{"compound": "strontium thioaluminate", "space_group": "P2_1", "method": "r2SCAN+U ΔSCF", "Stokes shift ΔS of Eu²⁺ [eV]": 0.19, "energy distance of the 5d state of divalent europium below the bottom of the conduction band [eV]": 1.10}